DFT results

1. In2NTi2 (P6_3/mmc, hexagonal): r²SCAN ρ_calc 6.85 g cm⁻³, energy above the lowest-energy combination of other phases 32 meV/atom, cohesive energy per atom 4.73 eV atom⁻¹, total DOS at the Fermi energy 0.57 per eV per atom
2. Al2Ge2O7 (C2/c, monoclinic), interstitial oxygen: r2SCAN with HSE06 band edges zero-phonon transition energy for hole capture by the q = -2 defect 2.85 eV, relaxation energy for hole capture in charge state -2 1.24 eV, emission peak energy for radiative hole capture in charge state -2 1.61 eV